Compound, Symmetry, Theory, Result
ZrMoP, P-62m, PBEsol+DMFT, electronic heat capacity coefficient γ 2.856 mJ/(mol K²)
AuBa6N, P-31m, r2SCAN+rVV10, energy above hull 81 meV/atom; cohesive energy 3.10 eV/atom; states at Fermi level 1.04 per eV per atom; unenhanced Sommerfeld coefficient 19.52 mJ/(mol K²); density 4.30 g/cm³; formation energy with spin-orbit coupling -0.357 eV/atom
Mn2Pt9Au, P4/mmm, DFT (r2SCAN), energy above hull 22 meV/atom; cohesive energy 5.41 eV/atom; states at Fermi level 0.85 per eV per atom; unenhanced Sommerfeld coefficient 24.0 mJ/(mol K²); density 18.74 g/cm³; formation energy with spin-orbit coupling -0.314 eV/atom
PaY2Rb3S6, C2/m, r2SCAN+rVV10, energy above hull 35 meV/atom; cohesive energy 5.05 eV/atom; states at Fermi level 0.50 per eV per atom; unenhanced Sommerfeld coefficient 14.0 mJ/(mol K²); density 4.38 g/cm³; formation energy with spin-orbit coupling -2.006 eV/atom
ordered In0.2Al0.8N, Cmc21, "r2SCAN+rVV10, quasi-harmonic to first order, at constant pressure, with the electrons' part, if any", heat capacity at constant pressure at 300 K by r2SCAN 32.0 J/(mol K)
CoNb2O6, Pbcn, r2SCAN+U, vibrational entropy (50 K) 7.2 J/(mol K); vibrational entropy (100 K) 34.2 J/(mol K); vibrational entropy (200 K) 102.6 J/(mol K); vibrational entropy (298 K) 162.9 J/(mol K); vibrational entropy (600 K) 296.1 J/(mol K); vibrational entropy (1000 K) 405.0 J/(mol K)
Cr11K3S18, C2/m, DFT (r2SCAN), vibrational entropy (50 K) 51 J/(mol K); vibrational entropy (100 K) 205 J/(mol K); vibrational entropy (200 K) 547 J/(mol K); vibrational entropy (298 K) 816 J/(mol K); vibrational entropy (600 K) 1338 J/(mol K); vibrational entropy (1000 K) 1738 J/(mol K)
FeLaN2, P3121, DFT (r2SCAN), vibrational entropy (50 K) 6.8 J/(mol K); vibrational entropy (100 K) 24.4 J/(mol K); vibrational entropy (200 K) 60.4 J/(mol K); vibrational entropy (298 K) 90.0 J/(mol K); vibrational entropy (600 K) 151.6 J/(mol K); vibrational entropy (1000 K) 200.8 J/(mol K)